At the r2SCAN+rVV10 level, Ba6SbS2Br3 in C2/m, monoclinic shows a theoretical E_g of 0.00 eV.
At the hybrid DFT (HSE06) level, RhNaS2 in P-3m1, trigonal shows a theoretical E_g of 2.12 eV.
At the hybrid DFT (HSE06) level, KBaSbS4 in P21/m shows a theoretical E_g of 2.94 eV.
According to BEEF-vdW, YSrSi in I4/mmm, tetragonal has a theoretical E_g of 0.00 eV.
According to hybrid DFT (HSE06), C10H8N2Se in P-1, triclinic has a theoretical E_g of 3.79 eV.
At the DFT-PBEsol level, the (001) facet of In4Ni4Ca3 in I-43m, cubic (3.8 Å thick film) shows a theoretical E_g of 0.00 eV.
At the SOGGA level, W3MoS7Te in P3m1 shows a theoretical E_g of 0.34 eV.
According to hybrid DFT (HSE06), Cs2UW3O12 in P2/m has a theoretical E_g of 0.00 eV.